Computed values

When PbCd$_{3}$Se$_{3}$S (Cm) is calculated with HSE06, the unit cell volume is 469.4 Å³ and the number of formula units Z is 2.
We ran PBEsol on NaAgF2 (P21/m) and found that its unit-cell volume (Z = 2) is 106.3 Å³.
We ran r2SCAN on Be$_{2}$SiC$_{2}$ (Ibca) and found that its volume of the conventional unit cell (Z = 16) is 668.0 Å³.
When ordered In$_{0.8}$Al$_{0.2}$As (I-4m2) is calculated with GAM, the unit cell volume is 588.5 Å³ and the number of atoms in the cell is 20.
When CaIrIn$_{4}$ (Pmma) is calculated with r2SCAN, the cell volume is 278.2 Å³ and the number of formula units Z is 2.
When Ti$_{2}$TaOs$_{2}$Ag$_{2}$ (I4/mmm) is calculated with r2SCAN, the conventional cell volume (Z = 2) is 228.5 Å³ and the volume per atom is 16.32 Å³.
We ran PBEsol on TiNbMoCu (F-43m) and found that its unit cell volume is 242.7 Å³, its number of atoms in the cell is 16 and its volume per atom is 15.17 Å³.
We ran HSE06 on Na$_{3}$BSe$_{3}$ (C2/c) and found that its unit-cell volume (Z = 4) is 670.6 Å³.
When La$_{2}$Hf$_{2}$O$_{5}$Se$_{2}$ (I4/mmm) is calculated with r2SCAN, the unit cell volume is 408.7 Å³ and the number of formula units Z is 2.
We ran PBE+D3(BJ) on NbCl5 (P21/c) (remark: doubtful) and found that its unit-cell volume (24 atoms) is 710.5 Å³.
We ran r2SCAN+U on Fe$_{6}$Sb$_{6}$O$_{17}$ (P-4) and found that its unit cell volume (Z = 2) is 838.7 Å³ and its volume per atom is 14.46 Å³.
We ran r2SCAN+rVV10 on Mg3PN (Pnma) and found that its unit cell volume is 286.6 Å³ and its number of formula units Z is 4.
We ran r2SCAN on CsRbNaAlH$_{6}$ (F-43m) and found that its unit cell volume (Z = 4) is 602.0 Å³.
When SrCaRh3Zn (R3m) is calculated with LDA, the unit cell volume (hexagonal axes, Z = 3) is 313.2 Å³.
We ran r2SCAN+D4 on Bi$_{2}$Ge$_{3}$Te$_{6}$ (Cm) and found that its conventional cell volume is 696.5 Å³, its number of formula units Z is 2 and its volume per atom is 31.66 Å³.
We ran PET-OMAD-S (machine-learned potential) on MoSi2-type Hf2Cu (I4/mmm) and found that its unit cell volume (Z = 2) is 109.0 Å³.
We ran PET-MAD-S 1.6 (machine-learned potential) on In2S (P21/m) and found that its cell volume (Z = 2) is 148.8 Å³.
When YScIr$_{6}$B (F-43m) is calculated with PET-OMat-S (machine-learned potential), the cell volume V (Z = 4) is 543.0 Å³.
We ran r2SCAN on NiZrTiN$_{2}$ (I4mm) and found that its conventional cell volume (10 atoms) is 111.3 Å³ and its volume per atom is 11.13 Å³.
When Nb$_{3}$Mo$_{5}$ (P4mm) is calculated with PET-MAD-S 1.6 (machine-learned potential), the cell volume V (8 atoms) is 132.9 Å³ and the volume per atom is 16.61 Å³.
When TiAsS$_{4}$ (P2/m) is calculated with r2SCAN+rVV10, the volume of the unit cell is 120.6 Å³ and the number of atoms in the cell is 6.
We ran SevenNet-l3i5 (machine-learned potential) on Hf2ZrTa3Mn6 (Cmmm) and found that its unit cell volume is 368.8 Å³ and its number of atoms in the cell is 24.
We ran r2SCAN on Hf$_{3}$FeRh$_{2}$ (P4/mmm) and found that its cell volume V is 100.6 Å³ and its number of atoms in the cell is 6.
We ran r2SCAN on Sr$_{2}$Ga$_{3}$Sn (P6/mmm) and found that its cell volume is 326.2 Å³ and its number of formula units Z is 2.